Calculated properties

r2SCAN+rVV10 run on monoclinic C12H13NO2 in No. 4 finished: Pugh's ratio B/G = 1.94, vl = 3.54 km/s, speed of sound (transverse waves) = 1.96 km/s, average acoustic velocity = 2.18 km/s, Debye temperature (ΘD) = 313 K, κ_min = 0.96 W m-1 K-1
r2SCAN run on YCuSe2 in C2/m finished: Pugh's ratio B/G = 1.97, vl = 4.12 km/s, speed of sound (transverse waves) = 2.26 km/s, average acoustic velocity = 2.52 km/s, Debye temperature (ΘD) = 264 K, κ_min = 0.59 W m-1 K-1
r2SCAN+U run on tetragonal RuMnSr4O8 in No. 123 (remark: metallic, and in good metals electrons carry most of the heat) finished: Pugh's ratio B/G = 1.77, vl = 6.52 km/s, speed of sound (transverse waves) = 3.70 km/s, average acoustic velocity = 4.11 km/s, Debye temperature (ΘD) = 516 K, κ_min = 1.4 W m-1 K-1
r2SCAN run on triclinic Ag2Se2O7 in No. 2 finished: Pugh's ratio B/G = 3.23, vl = 3.15 km/s, speed of sound (transverse waves) = 1.48 km/s, average acoustic velocity = 1.66 km/s, Debye temperature (ΘD) = 204 K, κ_min = 0.58 W m-1 K-1